LuZnSn (P6₃/mmc) / r2SCAN meta-GGA / conventional cell volume: 263.5 Å³ / number of formula units Z: 4
GaAlN₂ (Pmm2) / DFT (PBEsol) / conventional cell volume: 131.1 Å³ / number of formula units Z: 3
K₂UO₂I₄ (C2/m) / r2SCAN+rVV10 / volume of the unit cell: 620.8 Å³ / number of atoms in the cell: 18
ordered Sn₀.₅Si₀.₅O₂ (P2) / r2SCAN meta-GGA / unit cell volume (18 atoms): 280.9 Å³